First-principles data

With HSE06 with spin–orbit coupling, we obtain for the InAlAs (In content 56.25%)/InAsP (P content 6.25%) interface (substrate: InAs(001)) a conduction band offset ΔEc (positive if lower in In0.5625Al0.4375As) of -0.518 eV, a valence band offset ΔEv (positive if lower in InAs0.9375P0.0625) of -0.077 eV, a calculated Eg(In0.5625Al0.4375As) of 0.936 eV and a calculated Eg(InAs0.9375P0.0625) of 0.340 eV.
Calculations on Ag1 O1 Pr1 Se1 in No. 129 with r²SCAN yield a principal EFG component Vzz at the Ag site of -1.85 ×10²¹ V/m², an EFG asymmetry (Ag) of 0.00, a principal EFG component Vzz at the O site of 0.46 ×10²¹ V/m², an EFG asymmetry (O) of 0.00, an unsigned quadrupole coupling constant (QCC) of O of 0.284 MHz and a max. NQR freq. (O) of 0.085 MHz.
With r2SCAN+rVV10, we obtain for Ra1 Te2 in No. 140 an in-plane (ab) electron effective mass of 0.31 m_e and an electron effective mass along [001] of 1.4 m_e.
Calculations on Ca2 Ir1 La1 Sr1 in No. 63 with r²SCAN yield a ΔEf of -0.36 eV atom⁻¹.
Calculations on Ag1 Al1 Co2 in No. 156 with r2SCAN+rVV10 yield a magnetization M of 0.91 μ_B/atom.
Calculations on a film of rock-salt KF(100) on cubic SiGe(110) with r2SCAN+rVV10 with HSE06 band edges yield a valence band offset ΔEv (positive if lower in SiGe) of -5.00 eV and a conduction band offset ΔEc (positive if lower in SiGe) of 2.40 eV.
With r²SCAN, we obtain for Co1 Fe2 Pd5 in No. 55 a D(EF) of 0.46 per eV per atom.
Calculations on LaNi9Si3 in C2/m with r²SCAN yield a CIELAB lightness of 81, a CIELAB a* (+ red, − green) of -1, a b* (CIELAB color) of 6 and a metric chroma C*ab of 6.
With PET-OMAD-S (machine-learned potential), we obtain for Al3 Ga4 N7 in No. 160 a cell volume per atom of 8.9 Å3/atom.
Calculations on In2 Pd4 Sr3 in No. 12 with r²SCAN yield a width of the hyperbolic region of 0.00 eV and an average interband contribution to Im(ε) in the 800–2500 nm range of 30.
With r2SCAN+rVV10 with HSE06 band edges, we obtain for the point defect Br_S in r-BS a transition level ε(+1/0) measured from the VBM of 1.73 eV, a transition level ε(+1/0) measured down from the CBM of 1.22 eV, a transition level ε(0/-2) measured from the VBM of 2.40 eV and a transition level ε(0/-2) measured down from the CBM of 0.56 eV.
Calculations on Rb3AgMo2O8 in P-3m1 with r2SCAN shifted to the HSE06 gap yield a direct absorption edge (α = 1 μm⁻¹) of 5.07 eV, a calculated offset of the absorption onset above the band gap of 0.05 eV, a direct absorption edge (α = 10 μm⁻¹) of 5.16 eV, a direct optical absorption coefficient α at λ = 589 nm of 0.00 per μm and a photovoltaic efficiency limit of a 0.5 μm film from direct optical transitions of 0.0 %.
With SevenNet-l3i5 (machine-learned potential), we obtain for Cd1 Cu2 S2 Se2 Si1 in No. 42 a minimum optical phonon frequency ω_min at the Γ point (imaginary modes negative) of 48.98 cm-1.
Calculations on Ba4 Hf1 Nb9 O18 in No. 123 with r²SCAN yield a principal EFG component Vzz at the Hf site of -0.26 ×10²¹ V/m², an EFG asymmetry (Hf) of 0.00, an unsigned quadrupole coupling constant (QCC) of Hf of 21.3 MHz and a max. NQR freq. (Hf) of 4.56 MHz.
With r²SCAN, we obtain for Ba2 Gd1 Nb1 O6 in No. 225 a calculated bandgap energy of 3.34 eV.
Calculations on Al1 Cu1 Pt1 Zn1 in No. 216 with r²SCAN yield a nearest-neighbour Cu–Zn distance of 2.60 Å, a nearest-neighbour Pt–Al distance of 2.60 Å and a nearest-neighbour Pt–Zn distance of 2.60 Å.
With r²SCAN, we obtain for B1 In1 Ir2 Ni1 in No. 123 a resistivity–mean free path product along the worst axis of 49.7 ×10⁻¹⁶ Ω m².
Calculations on Re(0001) on a Li-terminated LiAlO2(101) (γ-LiAlO2 structure) substrate with r2SCAN+rVV10 with HSE06 band edges yield an electron barrier height of 2.73 eV.
Calculations on Au11 Ba1 Zn1 in No. 12 with r²SCAN yield a mean atoms-in-molecules (AIM) basin volume for Ba of 23.5 Å³, a mean atoms-in-molecules (AIM) basin volume for Au of 19.8 Å³ and a mean atoms-in-molecules (AIM) basin volume for Zn of 11.7 Å³.
With HSE06+D3(BJ), we obtain for a sheet of Th2S2SeH2 in R-3m (3 layers) a calculated bandgap energy of 3.55 eV.
Calculations on C3 Ge4 Sn1 in No. 156 with LDA yield a minimum optical phonon frequency ω_min at the Γ point (imaginary modes negative) of 62.01 cm-1.
Calculations on Ag1 Cr1 P2 Se6 in No. 5 with r2SCAN+rVV10 and PBEsol+U yield an elastic modulus c46 of -0.7 GPa.
With r²SCAN, we obtain for Ag1 Al2 Mg1 Sr1 in No. 44 a ΔEf of -0.24 eV atom⁻¹.
With r²SCAN, we obtain for a (100) film of Pd2Au6Al (about 14 Å thick (on the ordered crystal's own axes), with Cu for the outermost Au) a workfunction of 4.74 eV.